Calculated properties

- GdFeO3-type lanthanum titanium trioxide, O 1s core level, reference: IrO2, in space group 136: r²SCAN initial-state contribution to the binding energy shift -0.10 eV
- brannerite-type copper metavanadate in C2/m, Cu 2p core level, reference: copper, in space group 225: r²SCAN (remark: Divalent Cu's line probably comes out about 2 eV too low, so even the shift's sign may be wrong) initial-state contribution to the binding energy shift -0.69 eV